DFT results

Crystal	Symmetry	Theory	Result
MgGe2O5	P-1	DFT-r2SCAN	volume at 300 K 10.26 Å³/atom; density at 300 K 5.05 g/cm³; static bulk modulus 144 GPa; bulk modulus at 0 K 137 GPa; bulk modulus at 300 K 132 GPa; heat capacity at constant pressure at 300 K 142.4 J/(mol K)
Ba6Mg7H26	Immm	DFT-r2SCAN	vibrational entropy (50 K) 66 J/(mol K); vibrational entropy (100 K) 179 J/(mol K); vibrational entropy (200 K) 378 J/(mol K); vibrational entropy (298 K) 550 J/(mol K); vibrational entropy (600 K) 994 J/(mol K); vibrational entropy (1000 K) 1420 J/(mol K)
Ti4PN3	P6_3/mmc	DFT-r2SCAN	energy above hull 54 meV/atom; cohesive energy 6.29 eV/atom; states at Fermi level 0.28 per eV per atom; unenhanced Sommerfeld coefficient 5.36 mJ/(mol K²); density 5.11 g/cm³
Na5Co2S4Br	I4mm	DFT-r2SCAN	vibrational entropy (50 K) 42 J/(mol K); vibrational entropy (100 K) 133 J/(mol K); vibrational entropy (200 K) 290 J/(mol K); vibrational entropy (298 K) 398 J/(mol K); vibrational entropy (600 K) 600 J/(mol K); vibrational entropy (1000 K) 751 J/(mol K)
Cs2Sb3O(PO4)3	P-1	DFT-r2SCAN	isochoric heat capacity (50 K) 116 J/(mol K); isochoric heat capacity (100 K) 200 J/(mol K); isochoric heat capacity (200 K) 304 J/(mol K); isochoric heat capacity (298 K) 372 J/(mol K); isochoric heat capacity (600 K) 466 J/(mol K); isochoric heat capacity (1000 K) 500 J/(mol K)
HfZrTiNi4As4	Pm	DFT-r2SCAN	energy above hull 14 meV/atom; cohesive energy 5.06 eV/atom; states at Fermi level 0.17 per eV per atom; unenhanced Sommerfeld coefficient 4.3 mJ/(mol K²); density 8.35 g/cm³; formation energy with spin-orbit coupling -0.805 eV/atom
rocksalt ZrC	-	DFT-r2SCAN	specific heat at 300 K 0.371 J/(g K); electrons part of heat capacity 0.2 J/(mol K)
CaSc3Zr2N6	C2/m	DFT-r2SCAN	energy above hull 52 meV/atom; cohesive energy 6.50 eV/atom; states at Fermi level 0.14 per eV per atom; unenhanced Sommerfeld coefficient 4.0 mJ/(mol K²); density 5.07 g/cm³